Computed values

orthorhombic BTO / AM05 / volume of the unit cell (Z = 2): 129.5 Å³ / volume per atom: 12.95 Å³
gallium antimonide / LDA / volume of the unit cell (8 atoms): 222.2 Å³
Ru₂CoPdSi₈ (R3̄m, no. 166) / PBEsol / volume of the unit cell (hexagonal axes): 526.2 Å³ / number of atoms in the cell: 36 / volume per atom: 14.62 Å³
monoclinic hafnia (P2₁/c, no. 14) / HSE06 / volume of the unit cell: 138.7 Å³ / number of formula units Z: 4
MoWSi₄ (Cmmm, no. 65) / PET-OMat-S (machine-learned potential) / volume of the unit cell: 163.5 Å³ / number of formula units Z: 2
KBrCl₆ (C2/m, no. 12) / PBEsol (remark: doubtful: it relaxed to a cell whose proportions differ from the given one's by over 8%) / volume of the unit cell (16 atoms): 481.5 Å³
LiHfIrSn (F4̄3m, no. 216) / r2SCAN / volume of the unit cell (16 atoms): 277.1 Å³
Mo₂Ni (P3̄m1, no. 164) / LDA / volume of the unit cell (Z = 1): 40.60 Å³ / volume per atom: 13.53 Å³
Ba₄Zr₃O₁₀ (I4/mmm, no. 139) / r2SCAN / volume of the unit cell (34 atoms): 534.8 Å³ / volume per atom: 15.73 Å³
palladium disulfide (Pnnm, no. 58) / PET-OMat-S (machine-learned potential) / volume of the unit cell (Z = 2): 107.8 Å³ / volume per atom: 17.97 Å³
CsGa₅Sb₆ (Pnn2, no. 34) / r²SCAN+rVV10 / volume of the unit cell (Z = 4): 1512 Å³
Heusler Fe₂CrAl / r2SCAN / volume of the unit cell: 192.3 Å³ / number of formula units Z: 4
tin diselenide (I4̄2d, no. 122) / AM05 / volume of the unit cell: 400.2 Å³ / number of atoms in the cell: 12 / volume per atom: 33.35 Å³
Cs₅CuGaSb₃ (R3m, no. 160) / r²SCAN+rVV10 / volume of the unit cell (hexagonal axes): 1431 Å³ / number of formula units Z: 3
TiHf₂CN₂ (I4mm, no. 107) / PET-OMAD-S (machine-learned potential) / volume of the unit cell: 132.6 Å³ / number of formula units Z: 2
MgCd2Te3 (C2) / PBEsol / volume of the unit cell: 360.5 Å³ / number of formula units Z: 2